First-principles data

- cubic Ir7Yb4As6 (space group Im-3m, cubic): r2SCAN volume of the unit cell (34 atoms) 578.7 Å³, volume per atom 17.02 Å³
- cubic NiPtSi (space group F-43m, cubic): r2SCAN volume of the unit cell (Z = 4) 166.4 Å³